α-Si3N4 (P31c), Si on N's site, site 2a at 0 0 0.29, in the growth that favours it most by r²SCAN with HSE06 band edges (remark: further charges may be stable) => formation energy E_f of the defect with charge +1 for a Fermi level at the top of the valence band 2.20 eV, formation energy E_f of the defect with charge 0 for a Fermi level at the top of the valence band 6.13 eV, formation energy E_f of the defect with charge -1 for a Fermi level at the top of the valence band 10.57 eV
SiC (110) (F-43m) with a Ba2CaWO6 (112) overlayer by r²SCAN+rVV10 => separation work 2.09 J/m², shortest distance across the interface 1.67 angstrom, interface dipole potential -2.42 eV
CrMnV4 (P4/mmm, no. 123) by HSE => computed electronic band gap 0.0 eV
CoFeLiNbP2 (P-4m2, no. 115) by r²SCAN => ρ_calc 5.95 g/cm³, cohesive energy 4.72 eV per atom, total DOS at the Fermi energy 0.395 per eV per atom
MgSe8Zn7 (F-43m, no. 216), electron carriers by r²SCAN + spin-orbit coupling => absolute Seebeck coefficient S(T = 300 K) at doping level N = 1e+18 cm⁻³ -240 uV/K, absolute Seebeck coefficient S(T = 300 K) at doping level N = 1e+19 cm⁻³ -86 uV/K, absolute Seebeck coefficient S(T = 300 K) at doping level N = 1e+20 cm⁻³ -23 uV/K
C12H14N8S2 (C2/c, no. 15) by r²SCAN+rVV10 => average Bader charge of C 0.16 e, average Bader charge of H 0.08 e, average Bader charge of N -0.44 e, average Bader charge of S 0.24 e
melt-quenched amorphous Nb2O5/Bi2O3-doped TiO2 (11.2 mol% Nb2O5 and 7.1 mol% Bi2O3) by r²SCAN+rVV10 (remark: a learned potential made the glass) => optical dielectric constant 5.46, ε_static 31.7
C19H15OP (P-1, no. 2) by r²SCAN+rVV10 => phosphorus electric field gradient (Vzz) -12.4 ×10²¹ V/m², quadrupole asymmetry parameter for phosphorus 0.05, oxygen electric field gradient (Vzz) -17.5 ×10²¹ V/m², quadrupole asymmetry parameter for oxygen 0.35, O quadrupolar coupling constant CQ (absolute value) 10.8 MHz, highest-frequency O NQR line 3.18 MHz
AgPd2Te3 (P-3m1) by HSE => bandgap calculated with spin–orbit coupling (SOC) 0.00 eV
MoxW1−xSe2 (x = 0.5) (P63/mmc, no. 194), randomly substituted solid solution by HSE => energy separation between the VBM and the lowest conduction band at the K point 1.62 eV
In5GaP5As (P3m1) by GFN1-xTB (tight binding) => elastic constant C44 20.91 GPa, Poisson's ratio (Voigt–Reuss–Hill average) 0.342, hardness (Vickers, empirical estimate) 3.526 GPa, aggregate compressional wave velocity VP 4.569 km s⁻¹, polycrystalline transverse sound velocity 2.239 km s⁻¹, Debye temperature from elastic wave velocities 252.9 K
Ga4B6O15 (R3) by r²SCAN => root-mean-square displacement of gallium along the c axis at 298 K 0.060 angstrom, u_rms,⊥c(Ga, 298 K) 0.069 angstrom, root-mean-square displacement of boron along the c axis at 298 K 0.062 angstrom, u_rms,⊥c(B, 298 K) 0.078 angstrom, root-mean-square displacement of oxygen along the c axis at 298 K 0.068 angstrom, u_rms,⊥c(O, 298 K) 0.085 angstrom